Simulation summary

Q: What does HSE give for Sr2GaTaO6 (I4/m)?
A: The calculated Eg^dir is 5.74 eV, the density is 7.08 g/cm^3 and the energy above the convex hull of competing phases is -15 meV per atom.

Task: estimate the HSE result for tetragonal Ba1 Ni1 S2 (No. 129).
Answer: calculated Eg^dir 0.82 eV

Task: estimate the GGA-PBE result for orthorhombic Al1 Ca1 F5 (No. 20).
Answer: calculated Eg^dir 7.14 eV

Q: What does HSE give for Li5Al3Si2As2 (I-4m2)?
A: The calculated Eg^dir is 0.98 eV and the density is 2.56 g/cm^3.